Computed values

Formula	Symmetry	Functional	Remark	Result
ordered Hf0.5Zr0.5Se2	P2/m, #10	r²SCAN+rVV10	-	unit cell volume (6 atoms) 152.7 Å³
gamma-MnO2	C2/m, #12	PBEsol	not the ground state	unit cell volume (Z = 6) 172.0 Å³
BaIrSi	P4/nmm, #129	optB86b-vdW	-	unit cell volume 161.4 Å³; number of atoms in the cell 6
Au2GaPd	Fmmm, #69	PBEsol	-	unit cell volume (32 atoms) 508.0 Å³
AlCoCsF6	C2/m, #12	r²SCAN+U	-	unit cell volume 524.2 Å³; number of formula units Z 4
Ag4BN2Cl	P4/mmm	PBEsol	-	unit cell volume 123.9 Å³; number of atoms in the cell 8
PdPtZn2	I4/mmm, #139	r2SCAN	-	unit cell volume 112.2 Å³; number of atoms in the cell 8
CGeSn	F222, #22	LDA	-	unit cell volume (Z = 8) 441.7 Å³
ordered Zr0.5Ti0.5O2	R-3m, #166	rigid-ion Morse (force field)	-	unit cell volume (hexagonal axes, 18 atoms) 189.4 Å³; volume per atom 10.52 Å³
AlAs5B2Ga2	R3m, #160	r²SCAN+rVV10+SOC	-	unit cell volume (hexagonal axes) 567.4 Å³; number of atoms in the cell 30; volume per atom 18.91 Å³
CrP8Ti	C2, #5	MS0	doubtful	unit cell volume (Z = 2) 328.2 Å³
Cu3Mg16O19	P1, #1	r²SCAN+U	-	unit cell volume (Z = 2) 709.1 Å³